Computed values

HSE06 run on C2H10As2N2O4 (space group C2/c), H vacancy (V_H), frac. coords [0.15, 0.19, 0.95], Wyckoff symbol 8f finished: charge-state transition level (−/+) referenced to the VBM = 1.24 eV, charge-state transition level (−/+) under the CBM = 3.53 eV